Calculated properties

## Mg3In2Sn4 [C2/m, no. 12]
DFT (r2SCAN) results
volume of the unit cell: 443.5 Å³
number of formula units Z: 2

## TiNbAlC [P-6m2, no. 187]
DFT (r2SCAN) results
volume of the unit cell (16 atoms): 227.5 Å³
volume per atom: 14.22 Å³

## MgCd3O4 [P-4m2, no. 115]
hybrid DFT (HSE06) results
volume of the unit cell (8 atoms): 121.8 Å³
volume per atom: 15.23 Å³

## simple cubic tin
rSCAN results
volume of the unit cell: 28.62 Å³
number of atoms in the cell: 1